Computed values

MnHfSnO6 (P42nm), at 300 K by r²SCAN+U -> cubic anharmonic force as a percentage of the harmonic force at classical thermal displacements 14, percentage contribution of four-phonon processes to the scattering of heat-carrying phonons 3, percentage of lattice thermal conductivity from wave-like tunnelling 3
MgBeTe<sub>2</sub> (Pmn2<sub>1</sub>) by r²SCAN+rVV10 and r²SCAN -> dominant Raman mode frequency 121 1/cm, area percentage of the strongest Raman peak 39, absolute Raman scattering efficiency of the strongest line 250 ×10⁻⁹ per cm per sr, total Raman scattering efficiency 650 ×10⁻⁹ per cm per sr, directionally averaged high-frequency permittivity 5.95
K<sub>2</sub>CdGeSe<sub>4</sub> (I-4) by r2SCAN -> softest optical mode frequency at q = 0 (negative if unstable) 39.66 1/cm, orientationally averaged electronic relative permittivity ε<sub>r</sub>,∞ 4.871, directionally averaged long-wavelength refractive index 2.207, linear birefringence (e-ray index minus o-ray index) -0.107
RbWBr<sub>6</sub> (C2/c) by r²SCAN+U+rVV10 -> density of states effective mass for electrons 2.5 m_e, 300 K effective density of conduction-band states N<sub>C</sub> 9.7e+19 cm^-3, ΔE to next CB (same spin) 0.00 eV, energy of the opposite-spin conduction band minimum above the CBM 0.78 eV, m<sub>h</sub>* 2.3 m_e, effective hole mass for density of states calculations 1.6 m_e
PtCuAg<sub>2</sub> (Pmm2) by r2SCAN -> real part of the dielectric function at 633 nm -7.3, ε<sub>2</sub> at 633 nm 18
V(110) on top of Sr-terminated orthorhombic perovskite-structured SrHfO<sub>3</sub>(101) by r²SCAN+rVV10 -> equilibrium interface separation d<sub>eq</sub> 2.35 Å
Rh<sub>3</sub>Ir<sub>5</sub> (P4/mmm) by r2SCAN -> bulk elastic modulus 341 GPa
Ca<sub>2</sub>ZnO<sub>3</sub> (Cmc2<sub>1</sub>), Li<sub>Zn</sub> defect, under the most favorable growth conditions for the defect by r²SCAN with HSE06 band edges -> defect formation energy at mid-gap 0.40 eV
MnI<sub>2</sub>F<sub>2</sub> (Cmmm) by r²SCAN+U+rVV10 -> volume 22.1 Å^3/atom
Mn5Ge3B (P63/mcm) by r2SCAN -> electronic DOS at the Fermi energy 0.34 per eV per atom
amorphous germanium-sulfur (35 at.% Ge and 65 at.% S) by r²SCAN with HSE06's shift (remark: a learned potential made the glass; this method failed a lab check: Tauc gap, between like materials) -> computed Tauc gap energy E<sub>T</sub> 2.383 eV
Eu<sub>5</sub>O<sub>4</sub>(SeO<sub>3</sub>)<sub>2</sub>Br<sub>3</sub> (C2/m) by r2SCAN -> volume 17.6 Å^3/atom